Computed values

TaAlPb₂O₆ [Fm-3m], at a pressure of 3 GPa | GAM | lowest zone-center optical phonon frequency (negative if imaginary): 39.65 1/cm
Zr3GaC [Pm-3m] | HSE03 | lowest zone-center optical phonon frequency (negative if imaginary): 117.9 1/cm
Ga5As4Sb [I-4m2] | PBEsol | lowest zone-center optical phonon frequency (negative if imaginary): 48.43 1/cm
RhAlMo₂ [P4/mmm] | PBEsol | lowest zone-center optical phonon frequency (negative if imaginary): 111.8 1/cm
InGa₂AsSb₂ [Imm2], +4.5% [001] uniaxial strain | N12 | lowest zone-center optical phonon frequency (negative if imaginary): 49.48 1/cm
Al₄AuPt₅Ca₂ [Cmmm], +0.75% [001] uniaxial strain | r2SCAN | lowest zone-center optical phonon frequency (negative if imaginary): 16.17 1/cm
GaZnRh₄Sc₂ [P4/mmm] | MACE-MPA-0 (machine-learned potential) | lowest zone-center optical phonon frequency (negative if imaginary): 113.3 1/cm
CaCu5Si [P4/mmm] | PBEsol | lowest zone-center optical phonon frequency (negative if imaginary): -54.01 1/cm